Simulation summary

EAM (force field) gives Ta6AgPd3 (Amm2) (remark: without LO-TO splitting) a highest optical phonon frequency at Γ of 172 cm^-1.
r2SCAN gives Ni2ZnGe (Fm-3m) (remark: without LO-TO splitting) a highest optical phonon frequency at Γ of 218 cm^-1.
HSE06 gives ditantalum silicide (I4/mcm) (-1.2% uniaxial strain along [100]) (remark: without LO-TO splitting) a highest optical phonon frequency at Γ of 434 cm^-1.
HSE06 predicts that B2 CoGa (Pm-3m) (+2% uniaxial strain along [001]) (remark: without LO-TO splitting) has a highest optical phonon frequency at Γ of 239 cm^-1.
PBEsol gives KCuO (I4/mmm) (+3% biaxial strain in the (001) plane) (remark: without LO-TO splitting) a highest optical phonon frequency at Γ of 583 cm^-1.
r²SCAN+U predicts that BaPr<sub>2</sub>FeS<sub>5</sub> (I4/mcm) (remark: has imaginary modes; without LO-TO splitting) has a highest optical phonon frequency at Γ of 372 cm^-1.
PET-OMAD-S (machine-learned potential) predicts that NaGeP (P6<sub>3</sub>mc) (remark: without LO-TO splitting) has a highest optical phonon frequency at Γ of 363 cm^-1.
r2SCAN gives PbCd<sub>2</sub>S<sub>3</sub> (Imm2) (+1.5% uniaxial strain along [001]) (remark: without LO-TO splitting) a highest optical phonon frequency at Γ of 286 cm^-1.
r2SCAN gives AuInGeS<sub>3</sub> (Cmcm) (remark: has imaginary modes; without LO-TO splitting) a highest optical phonon frequency at Γ of 345 cm^-1.
SevenNet-l3i5 (machine-learned potential) predicts that V<sub>2</sub>AgPd<sub>5</sub> (I4/mmm) (on the lattice of V2NiPd5) (remark: without LO-TO splitting) has a highest optical phonon frequency at Γ of 268 cm^-1.
rVV10 gives BaSeSO<sub>6</sub> (R3) (+1.6% biaxial strain in the (0001) plane, other dimensions held) (remark: without LO-TO splitting) a highest optical phonon frequency at Γ of 1166 cm^-1.
MACE-MPA-0 (machine-learned potential) gives Al<sub>2</sub>BiO<sub>5</sub> (C2/c) (remark: without LO-TO splitting) a highest optical phonon frequency at Γ of 671 cm^-1.
PBEsol gives Sc<sub>2</sub>ZrN<sub>3</sub> (Immm) (-0.5% uniaxial strain along [010]) (remark: without LO-TO splitting) a highest optical phonon frequency at Γ of 554 cm^-1.
r2SCAN gives Ti<sub>7</sub>VN<sub>8</sub> (Fm-3m) (remark: without LO-TO splitting) a highest optical phonon frequency at Γ of 607 cm^-1.
r2SCAN gives Cd<sub>3</sub>BiI<sub>3</sub> (Pm) (remark: without LO-TO splitting) a highest optical phonon frequency at Γ of 167 cm^-1.
r2SCAN gives FeGeS (P2<sub>1</sub>/c) (remark: without LO-TO splitting) a highest optical phonon frequency at Γ of 419 cm^-1.